Sn3O4 [P21/c] was studied in r2SCAN+rVV10, where its formation energy equals -1.65 eV/atom.